CeSiBO5 (space group P31)
functional: HSE06
calculated band-gap energy: 4.69 eV

monoclinic Mn-Ir compound MnIr2 (space group Cm)
functional: r2SCAN
maximum magnetic moment on an individual atom: 3.70 μB
magnetization: 0.00 T
magnitude of the spin polarisation P at the Fermi energy: 0.00 %
energy advantage of parallel spin alignment over the best alternative arrangement: -328 meV per magnetic atom

glassy In40O60, Pd_In
functional: HSE06
remark: this method missed its lab check; a learned potential made the glass; only 2 of 6 sites gave a value
σ[ε_vert(-3→-2) − E_VBM] over sites: 0.02 eV

rhombohedral Zn2GaCr3Se8 (zinc gallium chromium selenide) (space group R-3m)
functional: r²SCAN and PBEsol+U
high-frequency relative permittivity: 12.0
ionic contribution to the dielectric constant: 3.75
index of refraction (n): 3.47
linear birefringence: 0.088
sub-gap reflectivity R: 0.305
electronic polarizability: 55.5 Å³ per formula unit

orthorhombic Sc3ZnC (scandium zinc carbide) (space group Cmcm)
functional: r2SCAN
near-Fermi-level density of states (DOS, window half-width ≈ 0.2 eV): 1.054 states/eV per atom

monoclinic Na(NH3)I (space group P2_1/m)
functional: HSE06
calculated band-gap energy: 4.61 eV

triclinic Mg2Co3O8 (magnesium cobalt oxide) (space group P-1)
functional: HSE06
high-frequency relative permittivity: 6.34
index of refraction (n): 2.52
linear birefringence: 0.824
sub-gap reflectivity R: 0.186
electronic polarizability: 19.2 Å³ per formula unit

glassy 60ZrO2-40WO3 (mol%)
functional: r²SCAN+rVV10
remark: a learned potential made the glass
harmonic c_V at 500 K: 0.447 J/(g K)
harmonic c_V at 600 K: 0.464 J/(g K)

Rh on ZnS(110)
functional: r²SCAN with HSE06 band edges
remark: this method failed a lab check: a barrier's change between two contacts on one III–V crystal; this method failed a lab check: a barrier's change between two nitrides or other such compounds on Si or Ge
Schottky barrier height for electrons: 1.43 eV
Schottky barrier height for holes: 1.93 eV

glassy Si45Te55
functional: r²SCAN with HSE06's shift
remark: a learned potential made the glass; this method failed a lab check: Tauc gap, between like materials
calculated Tauc optical gap: 1.168 eV

monoclinic Ca4Co2NiC5 (calcium cobalt nickel carbide) (space group C2/m)
functional: r2SCAN
formation energy from the elements: -0.15 eV atom⁻¹

tetragonal Li2BaPu2O7 (lithium barium plutonium oxide) (space group I4/mmm)
functional: r2SCAN
cell volume per atom: 14.0 Å3/atom

KFe4HC13O13 (space group Cc)
functional: r²SCAN+rVV10
shear modulus G: 7.6 GPa
Young modulus: 19.7 GPa
Poisson's ratio ν: 0.30
density ρ: 2.36 g/cm3
bulk modulus: 15.9 GPa
universal elastic anisotropy index: 0.48

Y3Co2 (space group Pnnm)
functional: r2SCAN
partial DOS of Y 4d states at E_F per eV and Y atom: 0.60
partial DOS of Co 3d states at E_F per eV and Co atom: 0.44

Cs3CaMg2Br9 (space group P-3m1)
functional: r²SCAN+rVV10
nearest-neighbour bond length d(Mg–Br): 2.65 Å
nearest-neighbour bond length d(Ca–Br): 2.83 Å
nearest-neighbour bond length d(Cs–Br): 3.83 Å

tetragonal Rh2WO6 (rhodium tungsten oxide) (space group P4_2/mnm)
functional: r2SCAN
partial DOS of Rh 4d states at E_F per eV and Rh atom: 0.066
partial DOS of W 5d states at E_F per eV and W atom: 0.016
partial DOS of O 2p states at E_F per eV and O atom: 0.016